Simulation summary

formula & space group & case & theory & computed maximum gap around the Fermi energy [eV] & computed HOMO-LUMO energy gap ΔE$_{HL}$ [eV] \\
\hline
RbH2SeI & Pmma & K substituting for Rb, 1 in 8 & mTASK & 6.027 & 6.027 \\